Computed values

| crystal | space group | functional | remark | net magnetic moment [μB per formula unit] |
|---|---|---|---|---|
| Ca1 Co1 Fe1 Si4 Tb1 | P2₁/m, No. 11 | DFT (r2SCAN) | 4f moments left out | 0.00 |